DFT results

Q: What does HSE give for orthorhombic AgAlSeS [#24] (remark: doubtful: it includes the strain energy of another functional's geometry)?
A: The enthalpy of mixing ΔH_mix from the I-42d end members AgAlSe2 and AgAlS2 is 6.099 meV per atom.